According to GGA-PBEsol, hexagonal AlB2N3 (space group P63mc, hexagonal) (biaxial ε∥ = -0.5%, (0001) plane) has a lowest optical-branch frequency at the BZ center (negative for an imaginary mode) of 118.7 cm-1, an average lattice thermal conductivity at room temperature of 118.0 W/m·K, a lattice thermal conductivity κ⊥ (normal to c) at room temperature of 141.0 W/m·K, a κL along the c axis at room temperature of 72.09 W/m·K and an isotropic average of the lattice thermal conductivity tensor at room temperature in the absence of isotopic disorder of 126.0 W/m·K.

According to r²SCAN+SOC, mobile holes (h⁺) in orthorhombic lithium cesium sulfate (CsLiSO4) (space group Pnma, orthorhombic) has a thermopower at 600 K for a doping level of 1e+18 cm⁻³ of 803 uV/K, a thermopower at 600 K for a doping level of 1e+19 cm⁻³ of 605 uV/K, a thermopower at 600 K for a doping level of 1e+20 cm⁻³ of 407 uV/K and a thermopower at 600 K for a doping level of 1e+21 cm⁻³ of 213 uV/K.

At the r²SCAN level, monoclinic La3Ru2Ga3 (space group C2/m, monoclinic) shows a K0 of 70 GPa.

According to r²SCAN shifted to the HSE06 gap, ZnSnP2 (space group P-4m2) has a computed excess of the optical onset over the energy gap of 0.13 eV, a direct optical absorption onset E_onset at 10 μm⁻¹ of 2.44 eV, an α_dir(589 nm) of 5.5 per μm and a theoretical maximum power conversion efficiency of a 0.5 μm thick solar cell from direct absorption of 29.0 %.

At the GGA-PBEsol level, chromium gallium carbide MAX phase (space group P63/mmc, hexagonal) shows a shear modulus G of 129 GPa and an elastic modulus (E) of 317 GPa.

According to r²SCAN, tetragonal HfNi4P2 (space group P42/mnm, tetragonal) has an averaged Hf self-IFC of 135 N/m, an averaged Ni self-IFC of 162 N/m and an averaged P self-IFC of 215 N/m.

At the r²SCAN level, monoclinic scandium oxyorthosilicate (Sc2SiO5) (space group C2/c, monoclinic) shows a high-frequency dielectric constant ε∞ (r2SCAN) of 3.49.

At the PET-MAD-S 1.6 (machine-learned potential) level, a neutral Zn vacancy (VZn) (site 1 of 3) in orthorhombic Sr5Zn6 (space group Cmmm, orthorhombic) (33-atom simulation cell, Sr-rich chemical potentials) shows an energy of formation of 0.3 eV.

According to SevenNet-l3i5 (machine-learned potential), hexagonal Ti2GeN (space group P63/mmc, hexagonal) has an elastic stiffness constant C44 of 64.96 GPa, a Poisson's ratio from the Hill-averaged bulk and shear moduli of 0.304, a speed of sound (longitudinal, polycrystalline) of 6.636 km/s, a polycrystalline shear wave velocity of 3.518 km/s and a Debye temperature from elastic constants of 498.8 K.

At the r²SCAN level, rhombohedral Ba2BiOsO6 (space group R-3, rhombohedral) shows a computed smallest direct band-gap energy Eg,dir of 1.43 eV and a computed band gap with SOC of 0.76 eV.

At the r²SCAN level, orthorhombic KHg2 (space group Imma, orthorhombic) shows a mean atoms-in-molecules (AIM) charge on K of 0.76 e and a mean atoms-in-molecules (AIM) charge on Hg of -0.38 e.

Measurements on MnPt3 (Cu3Au type, Pm-3m) find an ordered moment of 3.6 μB (for Mn, 77 K, neutron diffraction and magnetization). According to BEEF-vdW, Cu3Au-type MnPt3 (up-up-down-down magnetic structure) has a largest atomic spin magnetic moment of 3.897 μB.

At the r²SCAN level, trigonal Pd3Pt6Ag (space group P-3m1, trigonal) shows a resistivity–mean free path product along the worst axis of 14.7 ×10⁻¹⁶ Ω m² and a degree of spin polarization of the current of 3 %.

At the HSE06 level, Zr2Ni2AlSb (space group I-42d) shows a computed band-gap energy of 0.7 eV.

At the evGW0@PBEsol level, trigonal Al3B3N3SbP2 (space group P31m, trigonal) (biaxial ε∥ = +0.75%, (0001) plane) shows an energy at which optical absorption first reaches 10 per micrometre of 3.321 eV, a reflectivity at 589 nm of 24.00 %, an optical constant n at 589 nm of 2.920, a 589 nm extinction coefficient of 0.053, an optical constant n at 193 nm of 2.461 and a 193 nm extinction coefficient of 1.695.

According to r²SCAN, CaZr2Ge2O6(BO3)2 (space group R-3) has a computed band-gap energy of 4.9 eV.

At the r²SCAN level, rhombohedral bismuth scandate (BiScO3) (space group R-3, rhombohedral) shows an rms vibrational amplitude of bismuth along a single axis at T = 298 K of 0.094 Å, an rms vibrational amplitude of scandium along a single axis at T = 298 K of 0.075 Å and an rms vibrational amplitude of oxygen along a single axis at T = 298 K of 0.095 Å.

According to r²SCAN, monoclinic GaTiO3 (space group C2/m, monoclinic) has a theoretical density of 4.96 g/cm3, an energy above the convex hull of competing phases of 117 meV atom⁻¹ and a cohesion energy of 5.80 eV/atom.

At the r²SCAN level, monoclinic Sc4CoRh (space group C2/c, monoclinic) shows a cobalt electric field gradient (Vzz) of -2.98 ×10²¹ V/m², an electric field gradient asymmetry η at the cobalt nucleus of 0.11, an abs(CQ) for Co of 30.3 MHz, a highest Co NQR frequency of 6.48 MHz, a rhodium electric field gradient (Vzz) of 6.97 ×10²¹ V/m² and an electric field gradient asymmetry η at the rhodium nucleus of 0.56.

At the HSE06 level, orthorhombic LaAg5Se4 (space group Immm, orthorhombic) shows a computed band-gap energy of 0.4 eV.

According to r²SCAN, the tetragonal YThN2 (110) surface (space group P4/mmm, tetragonal) has a work function φ of 1.8 eV.

At the r²SCAN level, tetragonal Ba2Zn2GeSi (space group P4mm, tetragonal) shows a real part of the relative permittivity at 633 nm of 16 and an imaginary dielectric function ε2(633 nm) of 24.

According to r²SCAN+U shifted to the HSE06 gap, monoclinic CaMoSbO6 (space group C2/c, monoclinic) has a RI at 589 nm (18° from the c axis) of 2.02, a RI at 589 nm (vibration direction 19° from a) of 2.27 and a nb(589 nm) of 2.32.

According to r²SCAN, triclinic bismuth magnesium titanate (Bi2MgTiO6) (space group P1, triclinic) has an averaged Bi self-IFC of 201 N/m, an averaged Mg self-IFC of 192 N/m, an averaged Ti self-IFC of 440 N/m and an averaged O self-IFC of 183 N/m.